DFT results

Formula & Symmetry & Case & Method & Result \\
\hline
Au1 K3 Sn4 & Pmmn, #59 & - & HSE06 & maximum first-shell Sn–neighbour separation r_max 3.125 angstrom \\
Al1 Na1 Se3 Sn1 Te1 & P1, #1 & pressure: 4 GPa & r²SCAN & maximum first-shell Sn–neighbour separation r_max 2.703 angstrom; relative volume change -14.82 % \\